{"formula": "TmPdGa", "sg": "Pnma", "xc": "r²SCAN", "electrons per atom (filled shells, Tm 5d)": 2.0, "band centre from the Fermi level (filled shells, Tm 5d) [eV]": -2.64, "electrons per atom (filled shells, Pd 4d)": 9.2, "band centre from the Fermi level (filled shells, Pd 4d) [eV]": -3.67, "electrons per atom (filled shells, Ga 4s)": 1.2, "band centre from the Fermi level (filled shells, Ga 4s) [eV]": -6.72}
{"formula": "monoclinic Ru₂CaS₅O", "sg": "Cm, No. 8", "xc": "PBEsol+DMFT", "largest lasting moment of a d shell in the paramagnet [μB]": 0.122, "largest instantaneous moment of a d shell [μB]": 1.425, "mass enhancement of the quasiparticles": 1.156}